r2SCAN shifted to the HSE06 gap gives Eu2F2S (space group P-3m1) a long-wavelength refractive index of 2.14, an optical dielectric constant of 4.59, a refractive index at 589 nm of 2.50, an optical anisotropy Δn in the long-wavelength limit of 0.002, an optical birefringence at 589 nm of 0.032 and a direct absorption onset at α = 1 μm⁻¹ of 2.30 eV.

r2SCAN+U shifted to the HSE06 gap predicts that Co2Mn3O24P6Ti (space group P1) has a long-wavelength refractive index of 1.91, an optical dielectric constant of 3.64, a refractive index at 589 nm of 2.09, an optical anisotropy Δn in the long-wavelength limit of 0.056, an optical birefringence at 589 nm of 0.251 and a direct absorption onset at α = 1 μm⁻¹ of 2.35 eV.